Computed values

Task: estimate the r2SCAN result for Zn2MnPN4 in Amm2.
Answer: VRH shear modulus G 93.88 GPa, Hill-averaged Young's modulus 241.8 GPa, largest single-site spin moment (m_max) 3.472 Bohr magnetons, Voigt-Reuss-Hill Poisson ratio ν_VRH 0.287, longitudinal wave speed cL in a polycrystal 7.706 km/s and isotropic aggregate VS 4.208 km/s

Task: estimate the r2SCAN result for YCuSbO in #129.
Answer: shear elastic modulus 35.5 GPa, E 93.0 GPa, Poisson ratio (ν) 0.31, density 6.46 g/cm³, bulk modulus (K) 80.7 GPa and universal anisotropy index A^U 0.33

Task: estimate the r2SCAN result for Au5Sn6 in #12.
Answer: shortest Au–Sn bond length 2.78 angstrom

Task: estimate the r2SCAN+U result for RuV2O5 in P1.
Answer: largest atomic magnetic moment 1.44 Bohr magnetons, volume magnetization μ0M 0.28 T, abs((N_↑ − N_↓)/(N_↑ + N_↓)) at EF 100 % and FM stabilisation energy against the most favourable competing order -10 meV per magnetic atom

Q: What does r2SCAN give for BaSrMgNbO6 in #216?
A: The magnetic moment per atom is 0.10 μ_B/atom.

Q: What does r2SCAN give for Mg5Au3Sn in #193?
A: The shortest Mg–Au bond length is 2.63 angstrom, the Mg–Mg nearest-neighbor distance is 3.00 angstrom and the Sn–Sn nearest-neighbor distance is 3.00 angstrom.

Q: What does PBEsol give for MnFe5Ni6 in #123?
A: The density of states N(E) averaged over approximately EF ± 0.4 eV is 0.945 states/eV per atom, the DOS spin polarization near EF is -4.47 %, the VRH shear modulus G is 108.5 GPa, the Hill-averaged Young's modulus is 276.7 GPa, the elastic constant C11 is 392.9 GPa and the elastic constant C12 is 42.66 GPa.

Q: What does r2SCAN+rVV10 give for R-3c NaNO3(10-11) on P63mc ZnO(11-20)?
A: The work of separation per unit area is 0.536 J/m², the smallest cross-interface atomic separation is 2.03 angstrom and the interface dipole is -1.02 eV.

Q: What does r2SCAN give for SrNbO3 in P4/mbm?
A: The DOS at the Fermi level is 0.25 per eV per atom.

Task: estimate the r2SCAN result for Pd2Ga3 in #164.
Answer: density of states N(E) averaged over approximately EF ± 0.2 eV 0.268 states/eV per atom

Q: What does r2SCAN give for Nb5Al3B in P63/mcm?
A: The unscreened Drude plasma energy is 2.89 eV, the lowest of the three principal unscreened plasma energies is 2.63 eV, the first (lowest) plasmon energy is 18.82 eV, the −ε′/ε″ (633 nm) is 0.02, the αs (opaque sample) is 42 % and the fraction of daylight transmitted by a 10-nm-thick film is 20 %.

Q: What does r2SCAN give for Mg4HfIn7 in #164?
A: The volume-normalized absorption cross section of a small nanosphere in water (400–700 nm) is 6.4 μm²/μm³ and the volume-normalized absorption cross section of a small nanosphere in water (700–1350 nm) is 1.9 μm²/μm³.

Task: estimate the r2SCAN+U result for Sr4CrRe2O12 in R-3m.
Answer: average Bader volume per Sr atom 15.5 Å³, average Bader volume per Cr atom 7.4 Å³, average Bader volume per Re atom 8.8 Å³ and average Bader volume per O atom 12.2 Å³

Q: What does r2SCAN give for Ti3N2 in #164?
A: The density is 5.06 g/cm³.

Task: estimate the r2SCAN+rVV10 result for CdIn2Se4 in #121.
Answer: atomic volume 28.5 Å³/atom

Q: What does r2SCAN+rVV10 give for a cubic LaSe (100)/cubic Cu (100) stack, fit 4?
A: The work of separation per unit area is 1.69 J/m², the smallest cross-interface atomic separation is 2.62 angstrom and the ΔΦ (LaSe relative to Cu) is -2.40 eV.